DFT results

Crystal & Symmetry & Theory & Mean atoms-in-molecules (AIM) charge on Na [e] & Mean atoms-in-molecules (AIM) charge on Li [e] & Mean atoms-in-molecules (AIM) charge on U [e] & Mean atoms-in-molecules (AIM) charge on Se [e] \\
\hline
NaLi₃U₂Se₆ & C2/m & r2SCAN meta-GGA & 0.85 & 0.91 & 1.96 & -1.25 \\